Simulation summary

sphalerite ZnSe, pair made of an interstitial hydrogen atom and a nitrogen-for-selenium substitution (H_{i}–N_{Se}) by DFT-r2SCAN => binding energy ((N_{Se}–H_{i})[0] from N_{Se}[−1] + H_{i}[+1], isolated defects minus complex) 2.08 eV
Y2Pd6B in No. 123 by DFT-r2SCAN => formation energy per atom -0.8 eV/atom
ZnHOF in No. 160, relaxed from R3m by r2SCAN+D3(BJ)-ATM (remark: without LO-TO splitting) => highest Γ-point phonon frequency 3455 cm^-1
ZrSnO4 in No. 88, conduction electrons by HSE06 + SOC => maximum power factor per unit relaxation time (PF/τ) at 300 K 4.2 ×10¹⁰ W/(m K² s), maximum power factor per unit relaxation time (PF/τ) at 600 K 13 ×10¹⁰ W/(m K² s), maximum power factor per unit relaxation time (PF/τ) at 900 K 24 ×10¹⁰ W/(m K² s)
La2Ti4O11 in No. 15, at 300 kelvin by DFT-r2SCAN => lattice component of thermal conductivity (κ_l) 2.7 W/(m·K), κ_lat without phonon-isotope scattering 2.7 W/(m·K), lattice thermal conductivity of a polycrystal with 100 nm grains 2.1 W/(m·K), lattice thermal diffusivity 1.1 mm²/s, constant-volume heat capacity 2.49 MJ/(m³ K), heat-capacity-weighted phonon–phonon linewidth in per cent of frequency 3.4
Fe3Zn4 in No. 176 by r2SCAN+DMFT at 600 K with a fixed double counting => magnetic-ion contribution to the states at the poorer edge of the DMFT gap (0 if there is no gap or a wide band sets it) 0.00 %, average long-lived magnetic moment of the Fe atoms from DMFT 1.58 Bohr magnetons
CsLaSi2Te2O12 in No. 147 by DFT-HSE06 => theoretical direct band gap 5.57 eV
α-Bi2Ti4O11(100)/trigonal CaMg2As2(0001) junction by r2SCAN+rVV10 with HSE06 band edges => band offset VBM(Bi2Ti4O11) − VBM(CaMg2As2) -2.98 eV, band offset CBM(Bi2Ti4O11) − CBM(CaMg2As2) -1.27 eV
Pd9In2Ga in No. 123 by DFT-r2SCAN => bulk modulus B_0 165 GPa
Pd2S3 in No. 63 by r2SCAN+rVV10 => C11 106 GPa, C12 22.1 GPa, C13 57.3 GPa, C22 31.6 GPa, C23 11.7 GPa, C33 117 GPa
YIrSi in No. 14 by DFT-r2SCAN => Fermi-level density of states 0.28 per eV per atom
Cs2Pr2ZrSe6 in No. 12 by r2SCAN+rVV10 shifted to the HSE06 gap => RI (long-wavelength limit) 2.36, high-frequency dielectric constant 5.59, index of refraction at 589 nm 2.61, long-wavelength birefringence 0.187, optical birefringence at 589 nm 0.313, direct absorption onset at α = 1 μm⁻¹ 2.87 eV
Zr2TaNbO8F2 in No. 3, +0.75% equibiaxial strain in (001) by DFT-r2SCAN => lowest optical-branch frequency at the BZ center (negative for an imaginary mode) 99.89 cm^-1
Pb2O(SO4) in No. 12, (0 0 1) face, outermost layer O, subsurface S, from the bulk band edges by DFT-r2SCAN => surface ionization potential 7.5 eV
SrZnPF in No. 129, p-type transport by r2SCAN + SOC (remark: The undoped crystal's own electrons and holes change the coefficient by 10 μV/K or more up to 10¹⁸ per cm³ at 900 K, and the second set's often at heavier doping and lower temperature too. Those values hang on the gap, and on giving electrons and holes the same relaxation time. r2SCAN usually makes a gap too narrow. HSE06 gives these bands a gap of 1.69 eV) => maximum power factor per unit relaxation time (PF/τ) at 300 K 28 ×10¹⁰ W/(m K² s), maximum power factor per unit relaxation time (PF/τ) at 600 K 53 ×10¹⁰ W/(m K² s), maximum power factor per unit relaxation time (PF/τ) at 900 K 73 ×10¹⁰ W/(m K² s)
CdAs2 in No. 33, at 600 kelvin by r2SCAN+rVV10 => median heat-carrier MFP 75 nm, median group velocity of heat-carrying phonons 1.9 km s⁻¹, median lifetime of heat-carrying phonons 34 ps
CaLaAl3O7 in No. 35 by DFT-r2SCAN => highest longitudinal-optic (LO) polar mode frequency 947 cm^-1
LiCrH4 in No. 141 by r2SCAN + SOC => spin part of the magnetisation 0.83 T
CoRh2IrO8 in No. 10 by r2SCAN+U => cobalt 3d occupation number per atom 7.1, cobalt 3d band centre (filled states only, Fermi level at zero) -3.27 eV, rhodium 4d occupation number per atom 7.0, rhodium 4d band centre (filled states only, Fermi level at zero) -3.61 eV, iridium 5d occupation number per atom 6.4, iridium 5d band centre (filled states only, Fermi level at zero) -4.44 eV
Ti4CrZn3 in P4/mmm by DFT-r2SCAN => average QTAIM charge of Ti 1.08 e, average QTAIM charge of Cr -1.05 e, average QTAIM charge of Zn -1.09 e
NaCaYCl6 in P-31c by r2SCAN+rVV10 => energy offset between the first and second valence bands 0.02 eV
α-BaCu2S2(001)/tetragonal CaHCl(001) junction by r2SCAN+rVV10 with HSE06 band edges => band offset VBM(BaCu2S2) − VBM(CaHCl) 3.62 eV, band offset CBM(BaCu2S2) − CBM(CaHCl) 0.730 eV
BaSc2Sb2O in No. 123 by PBEsol + SOC => dimensionless electron–phonon coupling (EPC) strength λ 0.20, percentage of the electron-phonon coupling constant λ from the three lowest branches 14 %, superconducting transition temperature 0.00 K, anisotropic superconducting transition temperature 0.00 K, renormalized Sommerfeld coefficient γ_0(1 + λ_ep) 3.7 mJ/(K² mol of formula units), D(E_F) including both spins 0.22 per eV per atom
Sr3CrN3 in No. 176 by DFT-r2SCAN => F_vib including zero-point energy at 50 K 53 meV atom⁻¹, F_vib including zero-point energy at 100 K 50 meV atom⁻¹, F_vib including zero-point energy at 200 K 36 meV atom⁻¹, F_vib including zero-point energy at 298 K 13 meV atom⁻¹, F_vib including zero-point energy at 600 K -98 meV atom⁻¹, F_vib including zero-point energy at 1000 K -300 meV atom⁻¹
HfCu4Sn in No. 216 by DFT-r2SCAN => formation energy per atom 0.0 eV/atom
K2OsBr6 in No. 139 by r2SCAN+rVV10 => energy above the convex hull 5 meV atom⁻¹, cohesive energy 3.19 eV/atom, mass per unit volume 4.64 g/cm^3, ΔE_f with SOC -1.041 eV/atom
Ni21Zn2B20 in I4/mmm by DFT-r2SCAN => R(450 nm) 42 %, R(550 nm) 47 %, R(633 nm) 43 %, R(650 nm) 43 %
tetragonal TiAl3(001) grown on orthorhombic Bi2GeO5(100) by r2SCAN+rVV10 (remark: this method failed a lab check: work of separation) => interfacial work of separation 3.47 J m⁻²
Pb3O(BO3)F in No. 57 by r2SCAN+rVV10 => effective mass of electrons 0.74 m_e
Mg2In5Ga in Cmcm by DFT-r2SCAN => Re(ε) at 633 nm -39, imaginary relative permittivity (2nk) at 633 nm 22
Zr2Ni4GaSb in No. 164 by DFT-r2SCAN => average DOS within approximately ±0.2 eV of the Fermi level 0.506 states/eV per atom
P-Cu2WS4 by r2SCAN+rVV10 => formation energy per atom -0.5 eV/atom